Simulation summary

formula	space group	case	functional	remark	result	experiment
cubic AuCuGaTi	F-43m, No. 216	-	r²SCAN	-	distance to the convex hull 107 meV/atom; E_coh per atom 3.99 eV per atom; density of states at the Fermi level 0.46 per eV per atom; γ_band 4.32 mJ/(mol K²); mass density 10.45 g/cm3; ΔE_f with SOC -0.294 eV per atom	-
TiF	P3m1	-	r2SCAN+U+rVV10	-	distance to the convex hull 319 meV/atom; density of states at the Fermi level 0.14 per eV per atom; γ_band 0.66 mJ/(mol K²); mass density 4.09 g/cm3	-
MgGeO3	P21/m	-	r2SCAN+rVV10	-	phonon entropy S_ph(50 K) 4.0 J/(mol K); phonon entropy S_ph(100 K) 17.5 J/(mol K); phonon entropy S_ph(200 K) 51.0 J/(mol K); phonon entropy S_ph(298 K) 82.0 J/(mol K); phonon entropy S_ph(600 K) 153.0 J/(mol K); phonon entropy S_ph(1000 K) 212.5 J/(mol K)	MgGeO3 (phase not stated): standard entropy 70.5 J/(mol K) (298 K)
CaCo2AsP	I4mm	-	r²SCAN	-	distance to the convex hull 63 meV/atom; E_coh per atom 4.28 eV per atom; density of states at the Fermi level 0.43 per eV per atom; γ_band 5.10 mJ/(mol K²); mass density 5.79 g/cm3	-
rhombohedral Be2Br8Cs3	R-3m, No. 166	-	r2SCAN+rVV10	-	distance to the convex hull 71 meV/atom; E_coh per atom 3.17 eV per atom; density of states at the Fermi level 1.07 per eV per atom; γ_band 32.9 mJ/(mol K²); mass density 3.99 g/cm3	-
groatite (CaH2Mn2NaO12P3)	-	-	r2SCAN+U	-	C_V at 50 K 52 J/(mol K); C_V at 100 K 145 J/(mol K); C_V at 200 K 262 J/(mol K); C_V at 298 K 332 J/(mol K); C_V at 600 K 437 J/(mol K); C_V at 1000 K 483 J/(mol K)	-
orthorhombic Ag2Ba5ORh	Cmc21, No. 36	-	r²SCAN	-	distance to the convex hull 46 meV/atom; E_coh per atom 3.45 eV per atom; density of states at the Fermi level 0.49 per eV per atom; γ_band 10.35 mJ/(mol K²); mass density 5.21 g/cm3	-
tetragonal Fe3Li2Na4O16P4	I-42d, No. 122	-	a learned potential, harmonic, at constant volume, without any electrons' part, on a structure that the potential relaxed and DFT didn't	-	constant-volume heat capacity C_V at 298 K (MLIP, harmonic approximation) 505 J/(mol K)	-
tetragonal Fe3GaPt12	P4/mmm, No. 123	-	r²SCAN	-	distance to the convex hull 4 meV/atom; E_coh per atom 5.65 eV per atom; density of states at the Fermi level 0.68 per eV per atom; γ_band 25.6 mJ/(mol K²); mass density 18.17 g/cm3; ΔE_f with SOC -0.316 eV per atom	-
cubic AgAu2Pd	Fm-3m, No. 225	-	r²SCAN	-	distance to the convex hull 31 meV/atom; E_coh per atom 3.54 eV per atom; density of states at the Fermi level 0.27 per eV per atom; γ_band 2.56 mJ/(mol K²); mass density 14.97 g/cm3; ΔE_f with SOC -0.087 eV per atom	-
amorphous Sn6Sb59Se35 (at.%)	-	-	r2SCAN+rVV10	a learned potential made the glass	vibrational entropy at room temperature 5.62 k_B per atom; zero-point energy per atom 19.7 meV/atom	-
monoclinic Ba4Nb25O40	P2/m, No. 10	-	r2SCAN, quasi-harmonic to first order, at constant pressure, with the electrons' part, if any	-	r2SCAN isobaric heat capacity at room temperature 1408 J/(mol K)	-
monoclinic In5Sn	C2/m, No. 12	-	r²SCAN	-	E_coh per atom 2.52 eV per atom; density of states at the Fermi level 0.44 per eV per atom; γ_band 6.24 mJ/(mol K²); mass density 7.11 g/cm3; ΔE_f with SOC 0.022 eV per atom	-
monoclinic Ag3Ga3Sr	P21/m, No. 11	-	r²SCAN	-	distance to the convex hull 91 meV/atom; E_coh per atom 2.92 eV per atom; density of states at the Fermi level 0.37 per eV per atom; γ_band 6.09 mJ/(mol K²); mass density 7.05 g/cm3	-
tetragonal AlGa5Sn	P4/mmm, No. 123	-	r²SCAN	-	distance to the convex hull 136 meV/atom; E_coh per atom 2.87 eV per atom; density of states at the Fermi level 0.38 per eV per atom; γ_band 6.23 mJ/(mol K²); mass density 5.92 g/cm3; ΔE_f with SOC 0.137 eV per atom	-
rhombohedral CPbTh2	R-3m, No. 166	-	r²SCAN	-	distance to the convex hull 8 meV/atom; E_coh per atom 6.08 eV per atom; density of states at the Fermi level 0.50 per eV per atom; γ_band 4.68 mJ/(mol K²); mass density 11.09 g/cm3; ΔE_f with SOC -0.530 eV per atom	-
half-Heusler BiHoPd	-	-	r²SCAN	-	phonon entropy S_ph(50 K) 19.8 J/(mol K); phonon entropy S_ph(100 K) 54.9 J/(mol K); phonon entropy S_ph(200 K) 101.4 J/(mol K); phonon entropy S_ph(298 K) 130.2 J/(mol K); phonon entropy S_ph(600 K) 181.8 J/(mol K); phonon entropy S_ph(1000 K) 219.9 J/(mol K)	-
orthorhombic AgK2Sb	Cmcm, No. 63	-	r2SCAN+rVV10	-	phonon entropy S_ph(50 K) 38.0 J/(mol K); phonon entropy S_ph(100 K) 87.6 J/(mol K); phonon entropy S_ph(200 K) 150.8 J/(mol K); phonon entropy S_ph(298 K) 189.2 J/(mol K); phonon entropy S_ph(600 K) 258.4 J/(mol K); phonon entropy S_ph(1000 K) 309.2 J/(mol K)	-
monoclinic F8Np2Rb	C2/m, No. 12	-	r²SCAN	-	distance to the convex hull 0.0 meV/atom; E_coh per atom 5.45 eV per atom; density of states at the Fermi level 0.77 per eV per atom; γ_band 20.0 mJ/(mol K²); mass density 6.80 g/cm3; ΔE_f with SOC -3.925 eV per atom	-
monoclinic N2OSiZr	Cc, No. 9	-	r²SCAN	-	lowest q = 0 optical phonon frequency ν_opt (minus sign if imaginary) 123.8 cm⁻¹; mean linear thermal expansivity at room temperature -0.864 10⁻⁶/K; thermodynamic Grüneisen parameter γ_th at room temperature -0.185; C_p at room temperature 81.70 J/(mol K); entropy at 298.15 K 76.70 J/(mol K)	-
WSi	P4/nmm	-	r²SCAN	-	entropy at 298.15 K 48.92 J/(mol K)	-
NiAs-type manganese selenide (MnSe)	-	-	r²SCAN	-	C_V at 50 K 18.4 J/(mol K); C_V at 100 K 36.6 J/(mol K); C_V at 200 K 46.0 J/(mol K); C_V at 298 K 48.0 J/(mol K); C_V at 600 K 49.4 J/(mol K); C_V at 1000 K 49.8 J/(mol K)	MnSe (Fm-3m): heat capacity 51 J/(mol K) (298 K)
hexagonal niobium monosulfide (NbS)	P63/mmc, No. 194	starting from the wurtzite structure	PBEsol+DMFT	-	linear specific heat coefficient γ 5.522 mJ/(mol K²)	-
orthorhombic CuIn2N5Si2	Cmc21, No. 36	-	PET-MAD, harmonic, on a structure that the potential relaxed and DFT didn't	-	upper edge divided by lower edge of the lowest-frequency gap in the phonon spectrum computed with a machine-learning force field (1 without a gap) 1.14; ZPE (MLIP) 84.1 meV/atom; vibrational entropy at 298 K from a machine-learning potential 171 J/(mol K)	-